Simulation summary

## cubic Sc$_{4}$C$_{3}$ [I$\bar{4}$3d, cubic], T = 300 K
r²SCAN results
lattice component of thermal conductivity (κ$_{l}$): 11 W/mK
lattice thermal conductivity κ$_{l}$ in the absence of isotopic disorder: 11 W/mK
lattice thermal conductivity at a grain size of 100 nm: 8.3 W/mK
thermal diffusivity due to phonons: 4.3 mm²/s
constant-volume volumetric heat capacity ρc_v: 2.45 MJ/(m³ K)
specific-heat-weighted anharmonic phonon linewidth in percent of frequency: 1.0

## monoclinic aluminum monotelluride (AlTe) [C2/m, monoclinic], T = 300 K
r²SCAN+rVV10 results
lattice component of thermal conductivity (κ$_{l}$): 5.8 W/mK
lattice thermal conductivity κ$_{l}$ in the absence of isotopic disorder: 6.1 W/mK
lattice thermal conductivity at a grain size of 100 nm: 3.4 W/mK
thermal diffusivity due to phonons: 4.8 mm²/s
constant-volume volumetric heat capacity ρc_v: 1.21 MJ/(m³ K)
specific-heat-weighted anharmonic phonon linewidth in percent of frequency: 0.64

## trigonal Ba$_{2}$CaTe$_{3}$ [P$\bar{3}$m1, trigonal], T = 300 K
r²SCAN+rVV10 results
lattice component of thermal conductivity (κ$_{l}$): 3.9 W/mK
lattice thermal conductivity κ$_{l}$ in the absence of isotopic disorder: 4.0 W/mK
lattice thermal conductivity at a grain size of 100 nm: 2.8 W/mK
thermal diffusivity due to phonons: 3.7 mm²/s
constant-volume volumetric heat capacity ρc_v: 1.04 MJ/(m³ K)
specific-heat-weighted anharmonic phonon linewidth in percent of frequency: 1.4

## HP2-silicon disulfide, T = 600 K
r²SCAN results
lattice thermal conductivity along the a axis: 1.7 W/mK
lattice thermal conductivity κ$_{l}$ in the b direction: 2.0 W/mK
κ$_{L}$ along c: 1.5 W/mK

## BiCrSe3 [P21/m], at 600 K
r²SCAN+rVV10 results
lattice thermal conductivity along the a axis: 2.6 W/mK
lattice thermal conductivity κ$_{l}$ in the b direction: 3.5 W/mK
κ$_{L}$ along c: 0.52 W/mK

## SmCrTeO6 [P-31c], at 600 K
r²SCAN+U results
lattice component of thermal conductivity (κ$_{l}$): 4.6 W/mK
lattice thermal conductivity κ$_{l}$ in the absence of isotopic disorder: 4.6 W/mK
lattice thermal conductivity at a grain size of 100 nm: 3.7 W/mK
thermal diffusivity due to phonons: 1.5 mm²/s
constant-volume volumetric heat capacity ρc_v: 2.98 MJ/(m³ K)
specific-heat-weighted anharmonic phonon linewidth in percent of frequency: 2.0

## hexagonal Sm$_{3}$AgSiS$_{7}$ [P6$_{3}$, hexagonal], T = 300 K
r²SCAN results
lattice component of thermal conductivity (κ$_{l}$): 2.2 W/mK
lattice thermal conductivity κ$_{l}$ in the absence of isotopic disorder: 2.3 W/mK
lattice thermal conductivity at a grain size of 100 nm: 1.6 W/mK
thermal diffusivity due to phonons: 1.3 mm²/s
constant-volume volumetric heat capacity ρc_v: 1.74 MJ/(m³ K)
specific-heat-weighted anharmonic phonon linewidth in percent of frequency: 2.1

## orthorhombic SrGaAs [Pnma, orthorhombic], T = 300 K
r²SCAN+rVV10 results
remark: metallic, and in good metals electrons carry most of the heat; the lattice part leaves out scattering by electrons, so may be too high
lattice component of thermal conductivity (κ$_{l}$): 3.2 W/mK
lattice thermal conductivity κ$_{l}$ in the absence of isotopic disorder: 3.2 W/mK
lattice thermal conductivity at a grain size of 100 nm: 2.3 W/mK
thermal diffusivity due to phonons: 2.0 mm²/s
constant-volume volumetric heat capacity ρc_v: 1.56 MJ/(m³ K)
specific-heat-weighted anharmonic phonon linewidth in percent of frequency: 1.7

## orthorhombic Na$_{2}$MgSiO$_{4}$ [Pna2$_{1}$, orthorhombic], T = 300 K
r²SCAN results
lattice component of thermal conductivity (κ$_{l}$): 1.7 W/mK
lattice thermal conductivity κ$_{l}$ in the absence of isotopic disorder: 1.7 W/mK
lattice thermal conductivity at a grain size of 100 nm: 1.5 W/mK
thermal diffusivity due to phonons: 0.73 mm²/s
constant-volume volumetric heat capacity ρc_v: 2.37 MJ/(m³ K)

## tetragonal calcium fluoride (CaF$_{2}$) [P4$_{2}$/mnm, tetragonal], T = 300 K
r²SCAN results
lattice component of thermal conductivity (κ$_{l}$): 7.3 W/mK
lattice thermal conductivity κ$_{l}$ in the absence of isotopic disorder: 7.3 W/mK
lattice thermal conductivity at a grain size of 100 nm: 6.3 W/mK
thermal diffusivity due to phonons: 3.2 mm²/s
constant-volume volumetric heat capacity ρc_v: 2.29 MJ/(m³ K)
specific-heat-weighted anharmonic phonon linewidth in percent of frequency: 2.9
observed: CaF2 (Fm-3m): thermal conductivity = 9.5 W/(m K) (298 K)

## double perovskite strontium nickel molybdate [I4/m, tetragonal], T = 300 K
r²SCAN+U results
lattice component of thermal conductivity (κ$_{l}$): 2.6 W/mK
lattice thermal conductivity κ$_{l}$ in the absence of isotopic disorder: 2.6 W/mK
lattice thermal conductivity at a grain size of 100 nm: 2.4 W/mK
thermal diffusivity due to phonons: 0.95 mm²/s
constant-volume volumetric heat capacity ρc_v: 2.71 MJ/(m³ K)
specific-heat-weighted anharmonic phonon linewidth in percent of frequency: 3.5

## Ba3GdInS6 [R-3c], at 300 K
r²SCAN+rVV10 results
lattice component of thermal conductivity (κ$_{l}$): 1.9 W/mK
lattice thermal conductivity κ$_{l}$ in the absence of isotopic disorder: 1.9 W/mK
lattice thermal conductivity at a grain size of 100 nm: 1.3 W/mK
thermal diffusivity due to phonons: 1.3 mm²/s
constant-volume volumetric heat capacity ρc_v: 1.47 MJ/(m³ K)
specific-heat-weighted anharmonic phonon linewidth in percent of frequency: 2.8